{"formula": "orthorhombic RhAl2Se5", "sg": "Cmcm", "xc": "r2SCAN+rVV10", "unit cell volume (Z = 8) [Å³]": 1571}